Calculations on C₂H₃N₃S in P2₁/c with r²SCAN+rVV10 yield a S 3p orbital occupancy per atom of 3.9 and a S 3p-band center vs. VBM (occupied states) of -3.70 eV.
Calculations on a neutral La-site vacancy (VLa) in KSbO3-type La₃Ir₃O₁₁ (site 4b at 0 0 0, La-rich) with r²SCAN yield an unrelaxed defect formation energy of 11.99 eV.
With r²SCAN+rVV10, we obtain for the calcium plutonium bromide Ca₂PuBr₆ in R3̄ an electron effective mass in the ab plane of 3.0 m0 and a me* along c of 3.0 m0.
Calculations on the yttrium iridium indium germanide Y₃IrIn₃Ge₂ in P6̄2m with r²SCAN yield a single-crystal elastic constant C11 of 158 GPa, a single-crystal elastic constant C12 of 53.6 GPa, a single-crystal elastic constant C13 of 59.9 GPa, a single-crystal elastic constant C33 of 169 GPa and a single-crystal elastic constant C44 of 74.1 GPa.
With PET-OMAD-S (machine-learned potential), we obtain for 4H-Ge (started as P63/mmc) an energy relative to the diamond cubic phase of 2.75 meV/atom.
Calculations on Lu2WO6 in I-42m with r²SCAN yield a frequency of the lowest Γ-point optical mode (negative values denote imaginary frequencies) of 67.75 cm-1.
Calculations on ordered SnI₁.₅Br₀.₅ in P3̄m1 with r²SCAN+rVV10 yield a Vzz(I) of 3.74 ×10²¹ V/m², an electric field gradient asymmetry η at the iodine nucleus of 0.41, an absolute value of the nuclear quadrupole coupling constant of iodine of 62.3 MHz, a maximum iodine nuclear quadrupole resonance (NQR) frequency of 18.1 MHz, a Vzz(Br) of -3.02 ×10²¹ V/m² and an electric field gradient asymmetry η at the bromine nucleus of 0.00.
With HSE, we obtain for the zinc titanium tin oxide ZnTi₂Sn₂O₇ in C2/c a computed Eg of 3.8 eV.
Calculations on the strontium uranium sulfide Sr₃US₇ in Imm2 with r²SCAN+rVV10 yield an a-axis hole effective mass of 1.3 m0 and a mh* (∥ c) of 6.1 m0.
With r²SCAN+rVV10, we obtain for the rubidium strontium calcium chloride Rb₃Sr₂CaCl₉ in P3̄m1 a Rb 4p orbital occupancy per atom of 6.0, a Rb 4p-band center vs. VBM (occupied states) of -9.00 eV, a Cl 3p orbital occupancy per atom of 5.8 and a Cl 3p-band center vs. VBM (occupied states) of -0.87 eV.
With r²SCAN, we obtain for the (10-11) surface of Y3GeN2 in P63/mmc a specific surface energy of 1.3 J m⁻².
Calculations on the potassium protactinium vanadium oxide KPaVO₄ in Imma with r²SCAN+U yield a me* along b of 5.0 m0, a me* along c of 41 m0 and a conduction-band effective mass along a of 48 m0.
Calculations on Ga at the Ge position (GaGe) (site 1 of 3) in HfCo₆Ge₄Si₂ in P312 (1 in 12) with r²SCAN yield an a of 4.949 angstrom, a c lattice constant of 7.623 angstrom, a mean dopant–neighbour distance over the 6 closest atoms of 2.400 angstrom and a volume change per atom of 0.039 %.
Calculations on TiAl(101) on ZnO(11−20) (wurtzite structure) with r²SCAN+rVV10 with HSE06 band edges yield an n-type Schottky barrier of -0.13 eV.
Calculations on Li₅Sc₃ intermetallic in Cmmm with GGA-PBEsol yield a Debye characteristic temperature from elastic data of 366.5 K.
Calculations on Sc₄GeAs₂Se in P2/m with r²SCAN yield a K0 of 87 GPa.
With r²SCAN, we obtain for HfMo7 in Im-3m (remark: metallic, and in good metals electrons carry most of the heat) a Pugh ratio (K/G) of 2.27, a longitudinal elastic wave velocity (vl) of 5.98 km/s, a transverse sound velocity of 3.15 km/s, an average speed of sound of 3.53 km/s, a Debye characteristic temperature of 416 K and a minimum phonon thermal conductivity of 1.1 W/(m·K).
With HSE, we obtain for the samarium gold antimonide Sm₃Au₃Sb₄ in I4̄3d (remark: 4f levels left out) a computed min. direct gap of 1.09 eV.
With r²SCAN, we obtain for the silver gold selenide Ag₄AuSe₂ in Cc a ΔHf of 0.0 eV/atom.
With r²SCAN with HSE06 band edges, we obtain for Zr at the Nd position (ZrNd) in barium neodymium gallium oxide BaNdGaO₄ in P2₁2₁2₁ (in the growth that favours it most) a formation energy at the VBM for charge state +1 of -1.34 eV and a formation energy at the VBM for charge state -1 of 6.78 eV.
With r²SCAN, we obtain for Cu3PSe4 in I-42m an arithmetic mean of the phonon frequencies of 162 cm-1, a Debye temperature from the mean lattice vibrational frequency of 310 K, a width of the widest forbidden frequency range between phonon bands of 105 cm-1, a zero-point energy correction of 30.1 meV/atom and a heat capacity per unit mass at constant volume and 298 K of 0.349 J/g·K.
With PET-OMat-S (machine-learned potential), we obtain for CdSnSeTe in R3̄m (on the lattice of PbSnSeTe) a frequency of the lowest Γ-point optical mode (negative values denote imaginary frequencies) of -62.69 cm-1.
With r²SCAN+rVV10, we obtain for amorphous Ti61Ge22Nb17 oxide (remark: a learned potential made the glass) a ρ of 4.064 g/cc, a Young's modulus (Y) of 88.404 GPa, an average cation coordination of 5.264, a bond length (mean) of 1.910 angstrom and a per-atom formation energy of -2.862 eV/atom.
With r²SCAN, we obtain for the (20-1) surface of Y2OsGa3 in Cm a specific surface energy of 1.1 J m⁻².
With r²SCAN, we obtain for MnPd₁₂In₃ intermetallic in P4/mmm an In 5p orbital occupancy per atom of 1.9 and a normalized first moment of the occupied In 5p projected density of states about EF of -3.64 eV.
Calculations on a samarium antisite on the gold site in Sm-Au-Bi compound Sm3Au3Bi4 in I-43d, #220 with r²SCAN+rVV10 with HSE06 band edges (remark: 4f levels left out) yield a (1+/2+) thermodynamic transition level above the valence band edge of 0.31 eV, a (1+/2+) thermodynamic transition level below the conduction band edge of 0.46 eV, a (0/1+) thermodynamic transition level above the valence band edge of 0.67 eV and a (0/1+) thermodynamic transition level below the conduction band edge of 0.10 eV.
Calculations on C on As's site in CdIn4As4Se in R3m (site 3a at 0 0 0.25) with HSE yield a (1−/0) thermodynamic transition level above the valence band edge of 0.04 eV and a (1−/0) thermodynamic transition level below the conduction band edge of 0.39 eV.
With r²SCAN, we obtain for KCu4Se3 in P4/mmm a reflectance (λ = 450 nm) of 22 %, a reflectance (λ = 550 nm) of 22 %, a reflectance (λ = 633 nm) of 18 % and a reflectance (λ = 650 nm) of 19 %.
Calculations on Te at the Al position (TeAl) in a-Al₂O₃ (mean over sites) with HSE (remark: this method missed its lab check; a learned potential made the glass; often inside a band) yield a vertical transition level (+2 → +3) relative to the valence band maximum of -1.10 eV, an EC − Et, vertical transition +2 → +3 of 6.56 eV, a vertical transition level (+1 → 0) relative to the valence band maximum of 5.67 eV and an EC − Et, vertical transition +1 → 0 of -0.21 eV.
Calculations on CsW3Cl9 in P-3 (at 600 K) with r²SCAN+U+rVV10 yield a frequency at which the normalised accumulated lattice thermal conductivity reaches 50% of 21 cm-1 and a frequency at which the normalised accumulated lattice thermal conductivity reaches 90% of 60 cm-1.
Calculations on the hafnium lead oxide HfPb₃O₈ in Immm with HSE yield an average volume per atom of 13 Å³ per atom.
With r²SCAN with HSE06 band edges, we obtain for a largely disordered Ca₃Nb electrode on a-HfO₂, with 7 interfacial O atoms per nm² (remark: a learned potential made the glass; doubtful) a p-type Schottky barrier of 4.567 eV.